Calculated properties

Q: What does r2SCAN meta-GGA give for Y4CuGa12 (space group Im-3m)?
A: The magnetic moment is 0.00 μB per formula unit.

Task: estimate the r2SCAN+rVV10 result for Y2Ge3Te6 (space group C2/m, No. 12).
Answer: magnetic moment 0.00 μB/formula unit